Computed values

1. LiZnVO4 [Ima2]: r2SCAN, static, by perturbation theory static powder d<sub>eff</sub> 6.90 pm/V, max. static d<sub>eff</sub> (all polarizations parallel) 11.32 pm/V